Compound, Symmetry, Functional, Remark, Magnetic moment [μB per formula unit]
TlF, Fm-3m, r2SCAN meta-GGA, -, 0.00
V3TiO8, Immm, r2SCAN meta-GGA, another spin order may be lower, 3.0
Co8Ir, I4/mmm, DFT (PBEsol), -, 13.24
MnPdNi6, P4/mmm, DFT (PBE), another spin order may be lower, 7.26